## MgS₃ (space group No. 25)
PBE results
remark: doubtful: the k-mesh, or the interpolation on it, may be too coarse
volume of the conventional unit cell: 75.57 Å³
number of atoms in the cell: 4

## CaB2C4 (space group Amm2)
r²SCAN results
cell volume (14 atoms): 150.1 Å³

## BaB6 (space group Pm-3m)
PET-MAD-S 1.6 (machine-learned potential) results
unit cell volume (7 atoms): 77.85 Å³

## Pt₃S₂ (space group No. 155)
r2SCAN+rVV10 results
cell volume (hexagonal axes): 253.1 Å³
number of atoms in the cell: 15

## CoPt₅P (space group No. 123)
r²SCAN results
cell volume: 104.2 Å³
number of atoms in the cell: 7

## CuBe₂GaS₄ (space group No. 121)
r²SCAN results
unit cell volume: 263.4 Å³
number of formula units Z: 2

## Ba2Mg3Ge (space group R-3m)
SevenNet-0 (machine-learned potential) results
unit cell volume (hexagonal axes): 540.1 Å³
number of formula units Z: 3
volume per atom: 30.01 Å³

## Ba₂Al₂O₅ (space group No. 123)
PBEsol results
unit cell volume (Z = 1): 118.3 Å³

## NbW₅IrPt (space group No. 25)
r²SCAN results
unit-cell volume: 127.3 Å³
number of atoms in the cell: 8

## ZnPtF₆ (space group No. 148)
PBEsol+U results
cell volume V (hexagonal axes, Z = 3): 286.1 Å³

## Si3GeO8 (space group C2)
PBE results
unit cell volume: 368.8 Å³
number of formula units Z: 2
volume per atom: 15.37 Å³

## NaH (space group Fm-3m)
PBE results
cell volume V: 112.8 Å³
number of formula units Z: 4